First-principles data

half-Heusler LiAlGe by DFT (r2SCAN) → unit-cell volume 212.7 Å³, number of formula units Z 4
Cd$_3$ZnSe$_3$Te (Pm) by Stillinger-Weber (force field) → cell volume 223.0 Å³, number of atoms in the cell 8
ScPdAu (I4mm) by DFT (PBEsol) → volume of the conventional unit cell 102.7 Å³, number of atoms in the cell 6
Sn$_2$GeSi$_3$N$_8$ (Cc) by MACE-MPA-0 (machine-learned potential) → cell volume 728.2 Å³, number of formula units Z 4
Pb$_5$CdSn$_2$S$_8$ (Cm) by PET-OMat-S (machine-learned potential) → unit cell volume 829.3 Å³, number of formula units Z 2, volume per atom 25.92 Å³
InGa$_2$AlAs$_4$ (I-4) by vdW-DF-cx → volume of the conventional unit cell 398.2 Å³, number of formula units Z 2
FeRh$_2$In (Pm-3m) by DFT (r2SCAN) → volume of the unit cell 239.8 Å³, number of atoms in the cell 16, volume per atom 14.99 Å³
tialite (Al$_2$TiO$_5$) by rigid-ion Morse (force field) (remark: doubtful: it relaxed to a cell whose proportions differ from the given one's by over 8%) → volume of the conventional unit cell 327.3 Å³, number of formula units Z 4
Mn$_{12}$F$_{23}$ (Imm2) by r2SCAN+rVV10 → unit-cell volume 910.7 Å³, number of atoms in the cell 70, volume per atom 13.01 Å³
CoMnV$_5$N$_7$ (P3m1) by DFT (r2SCAN) → volume of the conventional unit cell (Z = 1) 119.1 Å³, volume per atom 8.510 Å³
Pb$_2$SnSiP$_4$ (I-4) by DFT (PBEsol) → conventional cell volume (16 atoms) 380.9 Å³, volume per atom 23.80 Å³
LiIn (Fd-3m) by DFT (r2SCAN) → conventional cell volume (Z = 8) 316.2 Å³
cubic perovskite PbSnO3 (Pm-3m) by DFT (PBE) → unit cell volume 71.35 Å³, number of formula units Z 1
MgRuO$_4$ (P2/c) by HSE03 → unit-cell volume (Z = 2) 127.4 Å³, volume per atom 10.62 Å³
K2EuGeSe5 (P21/c) by r2SCAN+rVV10 → unit cell volume 1022 Å³, number of atoms in the cell 36
NbBe$_{16}$Sn$_7$Ge$_8$As$_{32}$ (P-4) by DFT (r2SCAN) → volume of the conventional unit cell 1342 Å³, number of formula units Z 1
FrPu$_2$F$_8$ (C2/m) by DFT (r2SCAN) → cell volume V (22 atoms) 367.8 Å³
Sr3PbO4 (Pm-3m) by r2SCAN+rVV10 → volume of the conventional unit cell 136.5 Å³, number of atoms in the cell 8, volume per atom 17.06 Å³
Zr$_2$S$_3$Se (Fmm2) by GFN1-xTB (tight binding) → unit-cell volume 467.7 Å³, number of atoms in the cell 24, volume per atom 19.49 Å³
FePt$_3$ (P4/mmm) by MEAM (force field) → cell volume (Z = 1) 56.80 Å³
RbNaPu$_2$Br$_8$ (P2/m) by r2SCAN+rVV10 → cell volume 432.2 Å³, number of formula units Z 1
cubic SnTiO$_3$ by PBE+U → conventional cell volume (Z = 1) 62.39 Å³
BaSrScO$_4$ (I4mm) by DFT (r2SCAN) → unit-cell volume (Z = 2) 221.2 Å³
Y5Ir2Ag (I4/mcm) by DFT (r2SCAN) → cell volume V (Z = 4) 799.4 Å³